Computed values

- rubidium iron sulfide (Rb$_{4}$Fe$_{2}$S$_{5}$) [P$\bar{1}$, #2]: r2SCAN+rVV10 pressure coefficient of the band gap dE_g/dP -42.8 meV/GPa, calculated derivative of the band gap with respect to ln V 0.81 eV, calculated derivative of the smallest direct gap with respect to ln V 0.83 eV, logarithmic volume derivative of the magnetic moment 0.12, bulk modulus B 18.9 GPa
- potassium rhenium hydride (K$_{2}$ReH$_{9}$) [P$\bar{6}$2m, #189]: r2SCAN pressure coefficient of the band gap dE_g/dP -67.3 meV/GPa, calculated derivative of the band gap with respect to ln V 1.31 eV, calculated derivative of the smallest direct gap with respect to ln V 0.19 eV, bulk modulus B 19.5 GPa
- NaLa2TaO6 [P21/c]: r2SCAN pressure coefficient of the band gap dE_g/dP 2.4 meV/GPa, calculated derivative of the band gap with respect to ln V -0.26 eV, calculated derivative of the smallest direct gap with respect to ln V 0.04 eV, bulk modulus B 108 GPa
- CdSbP [C2, #5]: r2SCAN+rVV10 pressure coefficient of the band gap dE_g/dP -41.0 meV/GPa, calculated derivative of the band gap with respect to ln V 1.67 eV, calculated derivative of the smallest direct gap with respect to ln V -2.77 eV, bulk modulus B 40.6 GPa
- platinum sulfide (PtS$_{2}$) [Pnma, #62]: r2SCAN pressure coefficient of the band gap dE_g/dP -19.6 meV/GPa, calculated derivative of the band gap with respect to ln V 1.64 eV, calculated derivative of the smallest direct gap with respect to ln V -0.11 eV, bulk modulus B 83.8 GPa
- sodium manganese zirconium fluoride (Na$_{5}$MnZr$_{2}$F$_{15}$) [Cmcm, #63]: r2SCAN+U pressure coefficient of the band gap dE_g/dP -21.8 meV/GPa, calculated derivative of the band gap with respect to ln V 1.12 eV, calculated derivative of the smallest direct gap with respect to ln V 1.13 eV, logarithmic volume derivative of the magnetic moment 0.01, bulk modulus B 51.4 GPa
- strontium antimonide (Sr$_{2}$Sb$_{3}$) [P2$_{1}$/c, #14]: r2SCAN+rVV10 pressure coefficient of the band gap dE_g/dP -44.0 meV/GPa, calculated derivative of the band gap with respect to ln V 1.58 eV, calculated derivative of the smallest direct gap with respect to ln V 2.61 eV, bulk modulus B 35.9 GPa
- Na2SrCl4 [Cmcm]: r2SCAN+rVV10 pressure coefficient of the band gap dE_g/dP -22.2 meV/GPa, calculated derivative of the band gap with respect to ln V 0.63 eV, bulk modulus B 28.6 GPa